Computed values

formula & symmetry & system & functional & remark & result & expt. \\
\hline
Pd$_{10}$CaP$_3$ & Fm-3m, No. 225 & - & r²SCAN & - & reflectance at 450 nm 46 %; reflectance at 550 nm 52 %; reflectance at 633 nm 59 %; reflectance at 650 nm 59 % & - \\
Bi$_3$SnPd$_4$Sr$_2$ & P-4m2, No. 115 & - & r²SCAN+rVV10 & - & crystallographic density D$_x$ 9.12 g/cm³ & - \\
W$_2$SrBa$_2$O$_9$ & R-3m, No. 166 & - & GGA-PBEsol & - & B$_0$ 114 GPa & - \\
YSe & P63/mmc & - & HSE & - & computed energy gap 0.0 eV & YSe (Fm-3m): band gap 0 eV (a metal, no gap) \\
TaYbH$_7$ & P2$_1$/m, No. 11 & - & r²SCAN & - & fraction of incident sunlight absorbed by an opaque specimen 80 %; VLT (10 nm film) 74 %; width of the hyperbolic frequency range 0.00 eV; average imaginary part of the interband relative permittivity (800–2500 nm) 6.0 & - \\
FeRaCl$_4$ & I4$_1$22, No. 98 & - & HSE & - & computed E$_g$^dir 3.72 eV; computed band gap with SOC 3.64 eV & - \\
Zn4V2O9 & P-3c1 & - & r²SCAN & - & low-frequency dielectric constant 28 & - \\
Cs4Br2IClF4 & Amm2 & - & HSE & - & nearest-neighbor distance averaged over I atoms 2.369 angstrom & - \\
hexagonal VB$_2$(10-11) on top of hexagonal Li$_3$As(10-10) & - & - & r²SCAN+rVV10 & - & shortest nearest-neighbour distance across the interface 2.18 angstrom; interfacial dipole 2.62 eV & - \\
SnSb$_2$Te$_4$ & R-3m, No. 166 & - & HSE06+SOC & - & intrinsic Seebeck coefficient along the a axis at room temperature -7 μV/K; intrinsic Seebeck coefficient along the a axis at 600 K 45 μV/K; intrinsic Seebeck coefficient along the a axis at 900 K 49 μV/K; Seebeck coefficient along c at zero doping and T = 300 K 184 μV/K; Seebeck coefficient along c at zero doping and T = 600 K 348 μV/K; Seebeck coefficient along c at zero doping and T = 900 K 278 μV/K & - \\
amorphous Ni70Ca15Si15 & - & - & r²SCAN & a learned potential made the glass & dens. 6.272 g/cm³; formation energy per atom (E$_{form}$) -0.209 eV per atom & - \\
PbMgSi2O6 & C2/c & temperature: 300 & r²SCAN & - & highest principal lattice thermal conductivity (LTC) at room temperature from an r2SCAN phonon BTE calculation 5.85 W m⁻¹ K⁻¹; average lattice thermal conductivity κ$_L$ at room temperature without isotope scattering (Boltzmann transport equation, r2SCAN) 4.57 W m⁻¹ K⁻¹; 4-phonon to total scattering rate ratio for heat-carrying modes (phonon BTE, r2SCAN, 300 K) 6.0 %; cutoff MFP giving half of the total lattice thermal conductivity at room temperature by the BTE with the r2SCAN meta-GGA 17.1 nm; κ$_{lat}$ along the a axis at room temperature from the phonon Boltzmann equation in r2SCAN 4.31 W m⁻¹ K⁻¹; κ$_{ph}$(300 K) parallel to b from the Peierls–Boltzmann equation at the r²SCAN level 3.48 W m⁻¹ K⁻¹ & - \\
zircon-type lutetium vanadate & - & temperature: 300 & r²SCAN & - & highest principal lattice thermal conductivity (LTC) at room temperature from an r2SCAN phonon BTE calculation 7.48 W m⁻¹ K⁻¹; average lattice thermal conductivity κ$_L$ at room temperature without isotope scattering (Boltzmann transport equation, r2SCAN) 6.82 W m⁻¹ K⁻¹; 4-phonon to total scattering rate ratio for heat-carrying modes (phonon BTE, r2SCAN, 300 K) 6.9 %; cutoff MFP giving half of the total lattice thermal conductivity at room temperature by the BTE with the r2SCAN meta-GGA 27.5 nm; κ$_{lat}$ along the a axis at room temperature from the phonon Boltzmann equation in r2SCAN 6.48 W m⁻¹ K⁻¹; κ$_{ph}$(300 K) parallel to b from the Peierls–Boltzmann equation at the r²SCAN level 6.48 W m⁻¹ K⁻¹ & thermal conductivity 8 W/(m K) (single crystal, along c, undoped, approximate literature average) \\
NiSr$_2$N$_2$ & I4/mmm, No. 139 & - & r²SCAN & - & Curie-Weiss temperature θ$_{CW}$ -236 K & - \\
Pb3Sn2Se2Te3 & C2/m & (100) surface, 12.8 Å film & r²SCAN & - & surface ionisation energy 4.4 eV & - \\
CsRbGeBr4 & I4mm & -1% biaxial strain in the (110) plane & GGA-PBEsol & doubtful & low-frequency dielectric constant 28 & - \\
RhZnNaF$_6$ & P-31c, No. 163 & - & r²SCAN & - & magnitude of C$_Q$(Zn) 6.52 MHz; highest pure quadrupole resonance frequency of zinc 1.96 MHz; principal EFG component V$_{zz}$ at the Rh site -2.59 ×10²¹ V/m²; (V$_{xx}$ − V$_{yy}$)/V$_{zz}$ at the Rh site 0.00; principal EFG component V$_{zz}$ at the F site 12.6 ×10²¹ V/m²; (V$_{xx}$ − V$_{yy}$)/V$_{zz}$ at the F site 0.75 & - \\
Ba8Pt4Sc3O18 & Pm-3m & - & r²SCAN & - & net magnetization 0.0 μB per atom & - \\
C14H7ClN4O5 & P-1 & - & r²SCAN+rVV10 & - & m$_e$* 9.30 m₀ & - \\
AgCs$_4$IBr$_2$ & P2/m, No. 10 & - & r²SCAN+rVV10 & - & principal EFG component V$_{zz}$ at the Ag site 0.56 ×10²¹ V/m²; (V$_{xx}$ − V$_{yy}$)/V$_{zz}$ at the Ag site 0.18; principal EFG component V$_{zz}$ at the I site 1.32 ×10²¹ V/m²; (V$_{xx}$ − V$_{yy}$)/V$_{zz}$ at the I site 0.46; magnitude of C$_Q$(I) 22.0 MHz; highest pure quadrupole resonance frequency of iodine 6.34 MHz & - \\
InBr$_2$Cl & Cm, No. 8 & - & r²SCAN+rVV10 & - & ΔE$_{hull}$ 3 meV per atom; energy of cohesion 2.89 eV per atom; crystallographic density D$_x$ 4.36 g/cm³ & - \\
In$_2$MgI$_6$ & R3, No. 146 & - & r²SCAN+rVV10 & - & principal EFG component V$_{zz}$ at the Mg site 0.029 ×10²¹ V/m²; (V$_{xx}$ − V$_{yy}$)/V$_{zz}$ at the Mg site 0.00; magnitude of C$_Q$(Mg) 0.137 MHz; highest pure quadrupole resonance frequency of magnesium 0.041 MHz & - \\
C$_2$H$_6$Cl$_3$O$_2$Ta & P-1, No. 2 & - & r²SCAN+rVV10 & - & electron DOS effective mass 16 m₀; conduction band effective density of states N$_c$ at room temperature 1.7e+21 per cm³; gap to the next-higher conduction band 0.00 eV; hole effective mass m$_h$* 15 m₀; density-of-states mass m$_d$* for holes 9.0 m₀; hole effective density of states (Nv) at room temperature 6.7e+20 per cm³ & - \\
La4Cu6MgS10 & P-1 & - & r²SCAN & - & m$_h$* at 7° from [111] 0.98 m₀; m$_h$* at 17° from [1−10] 1.9 m₀; m$_h$* at 25° from [10−1] 2.0 m₀ & - \\